Computed values

[PET-OMat-S (machine-learned potential)] AuIn₈Pd₆ in #148: cell volume V (hexagonal axes, 45 atoms) = 925.8 Å³, volume per atom = 20.57 Å³
[DFT (PBEsol)] BeMg₅NiS₈ in #71: cell volume V = 514.1 Å³, number of atoms in the cell = 30
[DFT (r2SCAN)] La3InTe6 in Pnnm: cell volume V (40 atoms) = 1348 Å³
[DFT (r2SCAN)] Nb3W3C5 in Cm: cell volume V (22 atoms) = 257.3 Å³